Simulation summary

Compound, Symmetry, Method, Real part of the relative permittivity at 633 nm, Im(ε) at 633 nm
cubic Zr₄Sb₃, I4̄3d, DFT-r2SCAN, -0.87, 14
tetragonal Au₂Tb₅Sb, I4/mcm, DFT-r2SCAN, -3.1, 13
tetragonal Rh₄MoZr₅, P4/mmm, DFT-r2SCAN, -3.1, 18
C49 titanium digermanide, -, DFT-r2SCAN, 10, 29
trigonal GaMn₂Sr₃O₉, P3̄m1, r2SCAN+U, 7.0, 1.5
orthorhombic Bi₃Pd₃Sr₂, Immm, r2SCAN+rVV10, 0.25, 12
Hf2As, Pnma, DFT-r2SCAN, 3.7, 21
tetragonal MnCrNb₂, P4/mmm, DFT-r2SCAN, 13, 31
tetragonal CrCo₂Ge, P4/mmm, DFT-r2SCAN, 16, 18
cubic ordered Mg₀.₅Zn₀.₅Ni₃N, Fm3̄m, DFT-r2SCAN, -0.36, 11
YSc4As5, Immm, DFT-r2SCAN, 8.7, 14
WMo4Cr, P4/mmm, DFT-r2SCAN, 2.7, 30
rhombohedral MoScN₂, R3̄m, DFT-r2SCAN, 1.4, 11
tetragonal Mn₃B₂, P4/mbm, DFT-r2SCAN, -6.8, 26
LaScGa2, Fm-3m, DFT-r2SCAN, -4.7, 27
tetragonal Zn₃AuNi₂, P4/mmm, DFT-r2SCAN, -8.6, 11
YPtAl3, P21/m, DFT-r2SCAN, -1.2, 21
Sr2AgAl4Ge3, P-4m2, DFT-r2SCAN, 0.64, 18
tetragonal CuPt₄Ba₂As₃, P4̄m2, DFT-r2SCAN, 3.0, 14
monoclinic Au₆Pd₂Zr, C2/m, DFT-r2SCAN, 2.5, 21
tetragonal IrRh₂Ti, P4/mmm, DFT-r2SCAN, 8.9, 45
Sr2Rh3PtAs4, P-4m2, DFT-r2SCAN, -3.3, 9.4
hexagonal SnGaEu, P6₃/mmc, DFT-r2SCAN, 8.8, 25
monoclinic Ru₂Ta₆Ti, C2/m, DFT-r2SCAN, 2.4, 30